First-principles data

Calculations on hexagonal MoW2ZrSe8 in P-6m2, hexagonal with PBE+D3(BJ) yield a conventional cell volume of 249.9 Å³ and a number of atoms in the cell of 12.
With r2SCAN+rVV10, we obtain for triclinic C19H10AuClF4NPS in P-1, triclinic a conventional cell volume (76 atoms) of 914.3 Å³ and a volume per atom of 12.03 Å³.
Calculations on orthorhombic BeMg2O3 in Cmc2_1, orthorhombic with DFT (r2SCAN) yield a conventional cell volume (Z = 8) of 405.6 Å³ and a volume per atom of 8.450 Å³.
With DFT (PBEsol), we obtain for tetragonal Co5B2P in I4/mcm, tetragonal a conventional cell volume of 282.6 Å³ and a number of formula units Z of 4.
Calculations on Sr5VSb4 in C2 with DFT (r2SCAN) yield a conventional cell volume of 4068 Å³ and a number of atoms in the cell of 120.
Calculations on tetragonal ScY2AgC in P4/mmm, tetragonal with OFR2 yield a conventional cell volume (Z = 1) of 106.1 Å³.
With DFT (PBEsol), we obtain for monoclinic VNbO5 in Cm, monoclinic a conventional cell volume of 181.7 Å³ and a number of formula units Z of 2.
With DFT (PBEsol), we obtain for rhombohedral ZnMg5 in R32, rhombohedral a conventional cell volume (hexagonal axes) of 372.4 Å³ and a number of atoms in the cell of 18.